Simulation summary

Within PBEsol, KGeTe3 (P-1) is found to have a volume of the conventional unit cell (Z = 2) of 345.7 Å³ and a volume per atom of 34.57 Å³.
Within r²SCAN, CdO<sub>2</sub> (cadmium peroxide) (Pbca) is found to have a volume of the conventional unit cell of 301.9 Å³, a number of atoms in the cell of 24 and a volume per atom of 12.58 Å³.